First-principles data

crystal, symmetry, method, energy spacing of the two uppermost valence bands [eV]
AgTaCl6, R-3, r²SCAN+rVV10, 0.06
AgBaAs, #109, r²SCAN+rVV10, 0.26
SrGeAs2, #15, r²SCAN+rVV10, 0.00
KRbGeS3, #12, r²SCAN+rVV10, 0.02
Bi2AuK2Cs3, #166, r²SCAN+rVV10, 0.00
La2OTe2, Ibam, r²SCAN+rVV10, 0.08
Bi2Ca2Sr2Se, #139, r²SCAN+rVV10, 0.11
Ca2NbN3, Cmc21, DFT-r2SCAN, 0.07
CsK2RhO4, I-42m, DFT-r2SCAN, 0.12
AgKTe, #194, r²SCAN+rVV10, 0.00
WTl3O3F3, #146, DFT-r2SCAN, 0.54
BeLiNaF4, #62, DFT-r2SCAN, 0.00